We ran r2SCANh on BaZn2N2 (I41/amd) and found that its volume of the conventional unit cell (20 atoms) is 365.8 Å³.
When MoW2ZrSe3S5 (Pm) is calculated with rev-vdW-DF2, the volume of the conventional unit cell (Z = 1) is 238.4 Å³.
When Fe17Sc2C3 (R-3m) is calculated with PBEsol, the volume of the conventional unit cell (hexagonal axes, 66 atoms) is 731.5 Å³.
When NaPSe3 (C2/m) is calculated with PET-OMat-S (machine-learned potential), the volume of the conventional unit cell is 554.6 Å³, the number of atoms in the cell is 20 and the volume per atom is 27.73 Å³.
When Pd3IrGeSi3 (Pm) is calculated with SevenNet-0 (machine-learned potential), the volume of the conventional unit cell is 121.8 Å³ and the number of atoms in the cell is 8.
We ran r2SCAN on NpSn2 (Cmmm) and found that its volume of the conventional unit cell is 319.3 Å³, its number of atoms in the cell is 12 and its volume per atom is 26.61 Å³.
We ran r2SCAN on MoRb2O4 (P2_1/c) and found that its volume of the conventional unit cell (Z = 4) is 573.4 Å³ and its volume per atom is 20.48 Å³.
We ran r2SCAN on Al39AsP40 (Cm) and found that its volume of the conventional unit cell is 3296 Å³ and its number of formula units Z is 2.
When Cu2Ir2W3Mo (C222) is calculated with r2SCAN+SOC, the volume of the conventional unit cell is 229.3 Å³, the number of formula units Z is 2 and the volume per atom is 14.33 Å³.
We ran r2SCAN on Pd3FeLi2 (Cmmm) and found that its volume of the conventional unit cell is 320.2 Å³ and its number of formula units Z is 4.
We ran HSE03 on Au2PtBa3Sb3 (R32) and found that its volume of the conventional unit cell (hexagonal axes, 27 atoms) is 836.2 Å³.
When Ta2W (P-3m1) is calculated with MACE-MPA-0 (machine-learned potential), the volume of the conventional unit cell is 106.4 Å³, the number of atoms in the cell is 6 and the volume per atom is 17.73 Å³.
We ran SCAN+rVV10 on TaPb2O4 (I4/mmm) and found that its volume of the conventional unit cell is 210.7 Å³ and its number of atoms in the cell is 14.
When Cu4ZrMg (F-43m) is calculated with SevenNet-l3i5 (machine-learned potential), the volume of the conventional unit cell is 354.0 Å³ and the number of atoms in the cell is 24.
When Fe2Co2Al3Si (P4mm) is calculated with PET-OMat-S (machine-learned potential), the volume of the conventional unit cell (16 atoms) is 181.9 Å³.
We ran rev-vdW-DF2 on LaRu4Sb12 (Im-3) and found that its volume of the conventional unit cell (Z = 2) is 848.2 Å³.
When Ca4K2RbCsSb4 (I4mm) is calculated with PBEsol, the volume of the conventional unit cell (24 atoms) is 944.0 Å³.
When Pd4La2Si3P (P4mm) is calculated with r2SCAN, the volume of the conventional unit cell (Z = 1) is 181.2 Å³.
When La6Sb3PSe2 (C2/m) is calculated with MACE-MPA-0 (machine-learned potential), the volume of the conventional unit cell (Z = 2) is 756.1 Å³.
We ran r2SCAN+rVV10 on KBeAlAsP (Imm2) and found that its volume of the conventional unit cell (Z = 2) is 207.4 Å³.
When Au3AgCa6 (P2_1/m) is calculated with r2SCAN, the volume of the conventional unit cell is 583.8 Å³ and the number of formula units Z is 2.
We ran PET-OMAD-S (machine-learned potential) on Hg6PAs (P-6m2) and found that its volume of the conventional unit cell is 184.9 Å³ and its number of formula units Z is 1.
We ran r2SCAN on SnZr5 (Cmmm) and found that its volume of the conventional unit cell (Z = 2) is 272.8 Å³ and its volume per atom is 22.74 Å³.
We ran r2SCAN on RhSi2P2 (P2_1/c) and found that its volume of the conventional unit cell (10 atoms) is 159.8 Å³.